With r²SCAN, we obtain for AlInGaPSb2 (space group C2221) a cell volume of 666.2 Å³ and a number of atoms in the cell of 24.
With r²SCAN, we obtain for Ag4PdBa7 (space group Cm, no. 8) a cell volume of 1014 Å³ and a number of formula units Z of 2.
With PET-OMAD-S (machine-learned potential), we obtain for copper aluminum diselenide (space group R3m, no. 160) a cell volume (hexagonal axes) of 257.1 Å³ and a number of formula units Z of 3.
With PBEsol, we obtain for Gd2B (space group R-3m, no. 166) a cell volume (hexagonal axes) of 221.8 Å³ and a number of atoms in the cell of 9.